Computed values

crystal & space group & functional & remark & result & expt. \\
\hline
amorphous Si82Al10P8 oxide & - & r²SCAN+rVV10 & a learned potential made the glass & dens. 2.30 g/cm^3 & - \\
Si2Te3 & R-3, no. 148 & rev-vdW-DF2 & - & mass per unit volume 4.52 g/cm^3; energy relative to competing phases -22 meV per atom & Si2Te3 (hexagonal, P-31c): density = 4.53 g/cm³ (X-ray) \\
vanadium molybdenum nitride V6Mo13N20 & P-3, no. 147 & DFT (r2SCAN) & - & mass per unit volume 8.11 g/cm^3; energy relative to competing phases 14 meV per atom; cohesive energy Ec 5.85 eV per atom; DOS at the Fermi level 0.25 per eV per atom & - \\
Al2In2CaSrTe4Se4 & P2, no. 3 & hybrid DFT (HSE06) & - & mass per unit volume 4.681 g/cm^3; average nearest-neighbour interatomic distance 2.622 Å; cell length a 6.778 Å; lattice parameter b 8.006 Å; c lattice constant 8.092 Å; conventional unit cell angle β 90.37 degrees & - \\
melt-quenched amorphous InAsSe (atomic ratio In:As:Se = 9:34:57) & - & r²SCAN+rVV10 & a learned potential made the glass & mass density ρm 4.678 g/cm^3; Young's modulus E 17.725 GPa; mean coordination number ⟨r⟩ 2.697; mean nearest-neighbour bond distance 2.508 Å; ΔE_form -0.145 eV per atom & - \\
amorphous In70Al16Si14 oxide & - & r²SCAN+rVV10 & a learned potential made the glass & mass density ρm 5.832 g/cm^3; Young's modulus E 109 GPa; average cation coordination number 5.29; mean nearest-neighbour bond distance 2.056 Å; ΔE_form -2.19 eV per atom & - \\
cesium mercury chloride Cs5HgCl4 & P4/mmm, no. 123 & r²SCAN+rVV10 & - & mass per unit volume 4.65 g/cm^3; energy relative to competing phases 34 meV per atom; cohesive energy Ec 2.88 eV per atom; DOS at the Fermi level 0.23 per eV per atom & - \\
Ac2NF & R-3m, no. 166 & DFT (r2SCAN) & - & mass per unit volume 9.65 g/cm^3; energy relative to competing phases 183 meV per atom; cohesive energy Ec 5.20 eV per atom; DOS at the Fermi level 0.28 per eV per atom & - \\
Sr4Bi2O & I4/mmm & r²SCAN+rVV10 & - & mass per unit volume 5.97 g/cm^3; cohesive energy Ec 3.98 eV per atom & - \\
Zr2GaAl3 intermetallic & R-3m, no. 166 & DFT (r2SCAN) & - & mass per unit volume 5.315 g/cm^3; average nearest-neighbour interatomic distance 2.786 Å; cell length a 5.291 Å; c lattice constant 12.88 Å; mean distance between the zirconium site and the 16 closest atoms 3.130 Å & - \\
samarium bismuth sulfide SmBi3S6 & P2_1/m, no. 11 & r²SCAN+rVV10 & - & mass per unit volume 6.35 g/cm^3; energy relative to competing phases 7 meV per atom & - \\
melt-quenched amorphous AsSbSe (atomic ratio As:Sb:Se = 29:24:47) & - & a learned potential & - & ρ_mass 4.843 g/cm^3; number density of atoms 33.118 atoms/nm³; average coordination 2.634 & - \\
In3Te4Br & Pna2_1, no. 33 & r²SCAN+rVV10 & - & mass per unit volume 5.35 g/cm^3; energy relative to competing phases 5 meV per atom; cohesive energy Ec 2.94 eV per atom & - \\
amorphous Ge7Se93 & - & r²SCAN+rVV10 & a learned potential made the glass & mass density ρm 4.181 g/cm^3; Young's modulus E 11.911 GPa; mean coordination number ⟨r⟩ 2.140; mean nearest-neighbour bond distance 2.364 Å; ΔE_form 0.029 eV per atom & - \\
NaNi3O6 & C2/m & r²SCAN+U+rVV10 & - & mass per unit volume 4.36 g/cm^3 & - \\
zinc-blende GaAs & F-43m & r²SCAN+rVV10 & - & mass per unit volume 5.34 g/cm^3; energy relative to competing phases -441 meV per atom; cohesive energy Ec 3.49 eV per atom & density = 5.32 g/cm³ (semi-insulating), cohesive energy = 3.26 eV per atom \\